| Compound | Space group | Functional | States at the Fermi level [per eV per atom] |
|---|---|---|---|
| LaNi4Sb2 | #136 | DFT-r2SCAN | 0.80 |
| TaNb4Ga3 | #140 | DFT-r2SCAN | 0.57 |
| GdTe3 | #63 | r2SCAN+rVV10 | 0.20 |
| ZrPdGe | Pnma | DFT-r2SCAN | 0.062 |
| HfTiV4 | #216 | DFT-r2SCAN | 1.32 |
| Ni7GeP2 | #139 | DFT-r2SCAN | 0.54 |
| Hf2IrAu | #123 | DFT-r2SCAN | 0.70 |
| LaW9O28 | #183 | r2SCAN+U | 0.13 |
| Sc4RhZn2In | #166 | DFT-r2SCAN | 0.56 |
| ScRh4PdGa2 | #123 | DFT-r2SCAN | 0.75 |
| Sc2Te | Pnma | DFT-r2SCAN | 0.80 |
| K2CePaSe4 | #10 | r2SCAN+rVV10 | 0.36 |
| Sc5MgPt4 | #123 | DFT-r2SCAN | 0.56 |
| RhIrGa2 | P4/mmm | DFT-r2SCAN | 0.34 |
| Ba2Pd2Al | #15 | DFT-r2SCAN | 0.28 |
| ZrFe4P2 | #136 | DFT-r2SCAN | 0.55 |
| Sc2MgRh | #123 | DFT-r2SCAN | 0.68 |
| V14WFe | #65 | DFT-r2SCAN | 1.25 |
| Cs2Tl2Sb | #15 | r2SCAN+rVV10 | 0.067 |
| Nb2Au3 | I4/mmm | DFT-r2SCAN | 0.66 |
| MgRh2Al | #123 | DFT-r2SCAN | 0.27 |
| LaMgRh2Si2 | #164 | DFT-r2SCAN | 0.45 |
| Nb3AuGa | P213 | DFT-r2SCAN | 0.40 |
| Pu3Cl3F5 | #189 | r2SCAN+U | 0.86 |